Simulation summary

Q: What does r2SCAN+D3(BJ)-ATM give for monoclinic SnHfSi₂O₇ (space group C2, No. 5)?
A: The highest zone-centre vibration of the computed cell is 1028 cm⁻¹.

Q: What does rVV10 give for triclinic PdGeS₄ (space group P1̄, No. 2)?
A: The highest zone-centre vibration of the computed cell is 331.3 cm⁻¹.

Q: What does MACE-MPA-0 (machine-learned potential) give for rhombohedral KHfTe₂ (space group R3m, No. 160)?
A: The highest zone-centre vibration of the computed cell is 146.1 cm⁻¹.

Task: estimate the PET-OMat-S (machine-learned potential) result for Ta3Nb9Cr4 (space group Pm-3m).
Answer: highest zone-centre vibration of the computed cell 218.2 cm⁻¹ and energy of mixing from Nb3Cr and Ta3Cr in the Fm-3m structure 18.51 meV/atom

Task: estimate the PET-OMat-S (machine-learned potential) result for tetragonal YSn₃ (space group P4/mmm, No. 123).
Answer: highest zone-centre vibration of the computed cell 138.5 cm⁻¹

Q: What does DFT (LDA) give for cubic FeRu₃Si₄ (space group Im3̄m, No. 229)?
A: The highest zone-centre vibration of the computed cell is 365.9 cm⁻¹ and the energy of mixing from FeSi and RuSi in the Pm-3m structure is 50.73 meV/atom.

Task: estimate the LC-ωPBE result for LaYGeMoO8 (space group I-4).
Answer: highest zone-centre vibration of the computed cell 965.1 cm⁻¹

Task: estimate the PET-OMat-S (machine-learned potential) result for orthorhombic CrNb₂CN₂ (space group Immm, No. 71) (-1.5% (010) biaxial strain).
Answer: highest zone-centre vibration of the computed cell 694.5 cm⁻¹, energy relative to the unstrained cell 6.683 meV/atom and mean in-plane stress, positive in tension -7.232 GPa

Task: estimate the AM05 result for tetragonal BaSrZr₂O₆ (space group I4̄2m, No. 121).
Answer: highest zone-centre vibration of the computed cell 782.9 cm⁻¹

Task: estimate the PET-OMat-S (machine-learned potential) result for SnSi2Ge (space group Imm2).
Answer: highest zone-centre vibration of the computed cell 426.4 cm⁻¹ and energy of mixing from SnSi3 and SnGe3 in the Imm2 structure 17.70 meV/atom

Q: What does DFT-PBEsol give for FeTaO4 (space group I-4m2) (-1.2% biaxial strain in the (001) plane)?
A: The highest zone-centre vibration of the computed cell is 958.2 cm⁻¹, the energy relative to the unstrained cell is 3.346 meV/atom and the mean in-plane stress, positive in tension is -3.654 GPa.

Q: What does DFT-r2SCAN give for tetragonal Zr₂SiGeO₈ (space group I4̄m2, No. 119)?
A: The highest zone-centre vibration of the computed cell is 976.1 cm⁻¹ and the energy of mixing from ZrSiO4 and ZrGeO4 in the I41/amd structure is 6.480 meV/atom.